Calculated properties

| Formula | Space group | Theory | Remark | Result |
|---|---|---|---|---|
| Tm$_2$O$_2$S(0001) with an ε-GaSe(0001) overlayer, fit 2 | - | r2SCAN+rVV10 | - | ideal work of separation 0.293 J m⁻²; shortest interfacial contact distance 3.24 angstrom; interface dipole potential step ΔV -0.0757 eV |
| Rb$_2$CrF$_5$ | Pnma | r2SCAN+U | without LO-TO splitting | highest Γ-point phonon frequency 596 cm-1 |